Simulation summary

[r²SCAN] Sc5Ge3 (P63/mcm), at 300 K (remark: metallic, and in good metals electrons carry most of the heat; the lattice part leaves out scattering by electrons, so may be too high): Wiedemann–Franz estimate of κ_e at T = 300 K = 8.5 W m-1 K-1, κ_L = 7.0 W m-1 K-1, phonon thermal conductivity of the isotopically pure crystal = 7.4 W m-1 K-1, lattice thermal conductivity of a polycrystal with 100 nm grains = 4.8 W m-1 K-1, lattice component of thermal diffusivity = 3.7 mm²/s, heat capacity at constant volume (C_v) = 1.92 MJ/(m³ K), anharmonic phonon linewidth as a percentage of phonon frequency (weighted by heat capacity) = 0.66
[r²SCAN] TlNi2Se2 (I4/mmm): average spin moment per Ni atom including induced moments = 0.94 Bohr magnetons
[r²SCAN+rVV10] rhombohedral Na3GdI3Br3 (R3, rhombohedral): crystal density = 4.15 g cm⁻³, energy relative to competing phases = 34 meV per atom, atomization energy per atom = 3.35 eV per atom
[SevenNet-0 (machine-learned potential)] monoclinic Sc5S2 (C2/c, monoclinic): incompressibility = 81 GPa
[SevenNet-0 (machine-learned potential)] rhombohedral CoPt2NiSi2 (R3m, rhombohedral), +1.5% isotropic strain within the (0001) plane (remark: doubtful: it relaxed to a cell whose proportions differ from the given one's by over 8%): minimum optical phonon frequency ω_min at the Γ point (imaginary modes negative) = 62.00 1/cm
[r²SCAN+rVV10] tetragonal In2GeS (I-42d, tetragonal): percent expansion of the a axis for 1% volume expansion = 0.35, per cent change in c-axis length for a unit-cell volume change of 1 per cent = 0.29
[r²SCAN] Ba2PdAu (P4/mmm): reflectance at a wavelength of 450 nm = 49 %, reflectance at a wavelength of 550 nm = 46 %, reflectance at a wavelength of 633 nm = 46 %, reflectance at a wavelength of 650 nm = 46 %
[HSE06] Al0.5N0.5 glass, substitutional F on the N site (remark: this method failed its lab check in oxides; a learned potential made the glass; the carrier often lies away from the defect): site-to-site spread (1σ) of the (+2/+1) transition level above the valence band maximum = 0.36 eV, site-to-site spread (1σ) of the (+1/0) transition level above the valence band maximum = 0.37 eV, site-to-site spread (1σ) of the (+2/0) transition level above the valence band maximum = 0.32 eV
[HSE06] rhombohedral K2MnU3O12 (R-3m, rhombohedral): calculated lowest direct bandgap = 3.17 eV, calculated band gap with SOC = 2.64 eV
[r²SCAN] trigonal ordered Ba0.5Sr0.5ZnOSe (P3m1, trigonal): energy above the convex hull = 24 meV per atom, atomization energy per atom = 4.17 eV per atom, crystal density = 5.19 g cm⁻³
[r²SCAN] trigonal SrAgRhF6 (P312, trigonal) (remark: has imaginary modes): high-frequency dielectric constant = 2.54, real part of the refractive index = 1.59, optical anisotropy Δn = 0.082, normal-incidence reflectance below the band gap = 0.052, electronic polarizability α_e = 11.6 Å³ per formula unit, highest polar longitudinal optical phonon frequency = 553 1/cm
[r²SCAN] orthorhombic Sc3ZrN4 (Cmmm, orthorhombic): unscreened Drude plasma frequency ħω_p = 5.07 eV, lowest principal unscreened plasma frequency = 4.96 eV, energy of the lowest plasmon mode = 1.81 eV, interband absorption edge = 0.68 eV, optical transparency window width ΔE above the plasmon = 0.81 eV, fraction of incident sunlight absorbed by an opaque specimen = 48 %